Calculated properties

r2SCAN+rVV10 run on Ba3ZnIn (Cmcm) finished: average Bader volume of Ba = 38.0 Å^3, average Bader volume of Zn = 41.2 Å^3, average Bader volume of In = 50.5 Å^3
r2SCAN+rVV10 run on Sn4SrTe5 (No. 71) finished: average Bader volume of Sr = 20.1 Å^3, average Bader volume of Sn = 26.2 Å^3, average Bader volume of Te = 40.9 Å^3
r2SCAN run on Rh3Se8 (R-3) finished: D(E_F) = 0.27 per eV per atom
r2SCAN run on MgLa2Ca (No. 71) finished: hyperbolic window width = 0.00 eV, ⟨ε_2^inter⟩ (800–2500 nm) = 44